Computed values

TiWP2 (Imm2), (110) surface / r2SCAN / surface energy σ: 2.26 J m⁻²
Zr4PtCu (I422), (100) surface, 6.6 Å film / PET-MAD-S 1.6 (machine-learned potential) / surface energy σ: 1.87 J m⁻²
Ta₅Ru₆Pt (Immm, no. 71), (001)-oriented surface, 6.3 Å film / optPBE-vdW (remark: doubtful: it includes the strain energy of another functional's geometry) / surface energy σ: 2.76 J m⁻²
Heusler ScPd2Al (Fm-3m), (110) surface, 8.9 Å film / vdW-DF-cx (remark: doubtful: it includes the strain energy of another functional's geometry) / surface energy σ: 1.67 J m⁻²
V₉InSn₂ (P3̄c1, no. 165), (112̄2)-oriented surface / PBEsol / surface energy σ: 2.16 J m⁻²
ScAl₇O₁₂ (R3̄, no. 148), (011̄5)-oriented surface / r2SCAN / surface energy σ: 1.89 J m⁻²
Rh₂O₃(II), (010)-oriented surface, 5.2 Å film / r2SCAN+SOC (remark: doubtful: it includes the strain energy of another functional's geometry) / surface energy σ: 1.93 J m⁻²
FeNi2 (P-62m), (10-10) surface, 17.6 Å film / EAM (force field) / surface energy σ: 1.51 J m⁻²
ordered RbCl₀.₈I₀.₂ (C2/m, no. 12), (100)-oriented surface, 13.6 Å film / PBEsol / surface energy σ: 0.23 J m⁻²
Cu₂MgSnTe₄ (I4̄2m, no. 121), (112)-oriented surface / r2SCAN (remark: may be polar) / surface energy σ: 0.38 J m⁻²
MgSiAsP (I212121), (013) surface / r2SCAN / surface energy σ: 0.86 J m⁻²
Cu6I5Br (Cm), (010) surface / r2SCAN+rVV10 (remark: perhaps lowered by a distortion) / surface energy σ: 0.24 J m⁻²
SrAg2Bi2 (P4/nmm), (001) surface / PBEsol / surface energy σ: 0.55 J m⁻²
BaPdAg₂ (R3̄m, no. 166), (112̄0)-oriented surface, 9.3 Å film / PBEsol / surface energy σ: 0.86 J m⁻²
ZrNiAl-type HfRuP, (202̄1)-oriented surface / r2SCAN / surface energy σ: 1.86 J m⁻²
ordered In₀.₄Ga₀.₆As₀.₂Sb₀.₈ (Imm2, no. 44), (100)-oriented surface, 8.7 Å film / vdW-DF3-opt1 (remark: doubtful: it includes the strain energy of another functional's geometry) / surface energy σ: 0.55 J m⁻²